{"formula": "monoclinic CuO2V", "sg": "C2/m, no. 12", "case": "(001) slab, on: cation", "xc": "r2SCAN+U", "E_ads(CO) on a metal or metalloid ion [eV]": -1.70}